DFT results

With phonons alone in r2SCAN, at 300 K, we obtain for NdMg5Sb4 [P-3m1] an electron MFP at room temperature from r²SCAN of 7.2 nm.